Computed values

| compound | symmetry | method | result |
|---|---|---|---|
| gold(110)/zirconium disulfide monolayer junction | - | r2SCAN+rVV10 | energy per unit area to separate the interface into unrelaxed slabs 0.804 J m-2; interface distance d 2.349 Å; contact work function 5.002 eV |
| Ba3NbF10 | Cmcm | r2SCAN | elastic constant C44 30.7 GPa; elastic constant C55 29.6 GPa; elastic constant C66 30.2 GPa |